First-principles data

Q: What does HSE12s+SOC give for the (110) face of InZnPt (space group F-43m, no. 216) (4.3 Å film)?
A: The calculated energy band gap is 0.00 eV.

Task: estimate the r2SCAN result for MoSmO4F (space group P21/c, no. 14) (remark: 4f levels left out).
Answer: distance to the convex hull 1 meV atom⁻¹ and density ρ 5.30 g/cc

Q: What does r2SCAN+rVV10 with HSE06 band edges give for Sn on Sb's site in SbPO4 (space group P21/m)?
A: The zero-phonon line energy E_ZPL for capture of an electron by the defect with charge 0 is 3.50 eV, the dFC (electron capture, initial charge state 0) is 1.28 eV, the mean energy of the phonons coupled to electron capture by a center of charge 0 is 71 meV, the Huang–Rhys factor S (lower bound, electron capture, q = 0) is 18.0, the classical electron capture barrier ΔEb (initial charge 0) is 0.96 eV and the photoluminescence peak energy for radiative recombination of a conduction-band electron with the defect in charge state 0 is 2.22 eV.

Task: estimate the r2SCAN+rVV10 result for In2CuSe2S2 (space group C2, no. 5).
Answer: elastic modulus c11 63.9 GPa, elastic modulus c12 33.4 GPa, elastic modulus c13 26.8 GPa, elastic modulus c22 50.4 GPa, elastic modulus c23 32.4 GPa and elastic modulus c33 53.4 GPa